Calculated properties

At the rVV10 level, IrCrTe in Cmcm shows a volume of the unit cell (12 atoms) of 249.9 Å³. At the PBEsol level, GeP in Fm-3m shows a volume of the unit cell of 134.1 Å³ and a number of formula units Z of 4. According to LDA, Mg2ZrO4 in Imma has a volume of the unit cell (28 atoms) of 324.9 Å³. According to r2SCAN, PtNiNb in P42nm has a volume of the unit cell of 175.9 Å³ and a number of formula units Z of 4. According to mBEEF, Cs2GeCl2Br2 in I4/mmm has a volume of the unit cell (14 atoms) of 525.7 Å³ and a volume per atom of 37.55 Å³. At the MACE-MPA-0 (machine-learned potential) level, FeTi3Hf2 in R-3m shows a volume of the unit cell (hexagonal axes, Z = 3) of 308.7 Å³. At the LDA level, GaAlSb2 in F-43m shows a volume of the unit cell of 1812 Å³, a number of atoms in the cell of 64 and a volume per atom of 28.31 Å³. According to PET-OMat-S (machine-learned potential), B4As2BiSb in P-42m has a volume of the unit cell of 133.7 Å³ and a number of formula units Z of 1.